Q: What does r²SCAN give for rhombohedral YAg3F6 (R-3c)?
A: The hole eff. mass (c direction) is 2.2 m_0.

Task: estimate the r²SCAN result for hexagonal BaPtAl9 (P63/mmc).
Answer: reflectance at 450 nm 66 %, reflectance at 550 nm 65 %, reflectance at 633 nm 66 % and reflectance at 650 nm 66 %